DFT results

Crystal & Space group & Functional & Remark & net magnetisation per formula unit [μ_B] \\
\hline
Hg$_2$HfCl$_6$ & I$\bar{4}$ & r²SCAN+rVV10 & - & 0.00 \\
CsBaF$_3$ & Pnma & r²SCAN+rVV10 & - & 0.00 \\
LiCeNi & Pnma & r2SCAN & the magnetic order is undecided & 1.0 \\
C$_8$H$_7$CoN$_3$O$_2$S$_2$ & P$\bar{1}$ & r²SCAN+rVV10 & - & 0.00 \\
Ba3Ni2O5 & P2221 & r²SCAN+U & - & 0.00 \\
LiCaCuZn3 & P-6m2 & r2SCAN & - & 0.00 \\
CaPbTe$_2$ & P4/mmm & r²SCAN+rVV10 & - & 0.00 \\
Fe$_6$SiGe$_2$ & P$\bar{6}$2m & OFR2 & - & 12.40 \\
Ti$_2$TlC & P6$_3$/mmc & r2SCAN & - & 0.00 \\
Re$_2$S$_2$SeTe & P3m1 & HSE06 & another spin order may be lower & 1.34 \\
ZrNiSi & Pnma & PBE & - & 0.00 \\
NaBaVS$_4$ & Ama2 & PBE & - & 0.00 \\
TiV$_4$HgCd$_2$ & P4/nmm & r2SCAN & - & 0.00 \\
CoPt$_2$ & I4$_1$/amd & PBEsol+SOC & another spin order may be lower & 2.43 \\
Gd3CuO6 & P-1 & r²SCAN+U & - & 0.00 \\
TiNb$_2$O$_5$ & P$\bar{1}$ & r²SCAN+U & - & 0.00 \\